DFT results

Formula & Space group & Theory & Remark & Result \\
\hline
bcc Cr & - & LDA & doubtful & unit cell volume 21.76 Å³; number of atoms in the cell 2; volume per atom 10.88 Å³ \\
Pt$_2$Al$_3$ intermetallic & P$\bar{3}$m1, No. 164 & PBEsol & - & unit cell volume (5 atoms) 79.35 Å³ \\
MnFeNi$_2$ intermetallic & Pmmm, No. 47 & SevenNet-0 (machine-learned potential) & not the ground state & cell volume (4 atoms) 45.57 Å³; volume per atom 11.39 Å³ \\
NaYbF$_3$ (sodium ytterbium fluoride) & Pm$\bar{3}$m, No. 221 & r2SCAN+rVV10 & - & volume of the unit cell (5 atoms) 78.26 Å³; volume per atom 15.65 Å³ \\